DFT results

DFT-PBEsol predicts that trigonal Ge$_{2}$Sn (P$\bar{3}$m1) has a unit cell volume of 160.1 Å³ and a number of formula units Z of 2.